Calculated properties

Calculations on an epitaxial SrTi0.25Zr0.75O3/Ge(001) stack, with 4 added O atoms with r2SCAN+rVV10 (remark: an idealized interface; not checked against measurements) yield a clamped-ion interfacial 1/C of 7.5 m²/F and an excess equivalent oxide thickness Δteq at fixed ionic positions of 2.6 angstrom.